{"compound": "RbCl", "space_group": "R3m", "method": "PET-MAD-S 1.6 (machine-learned potential)", "volume of the conventional unit cell (hexagonal axes, Z = 6) [Å³]": 432.3}
{"compound": "hexagonal ScAuIn", "space_group": "P6̄2m, no. 189", "method": "r²SCAN", "volume of the conventional unit cell [Å³]": 183.6, "number of atoms in the cell": 9, "volume per atom [Å³]": 20.40}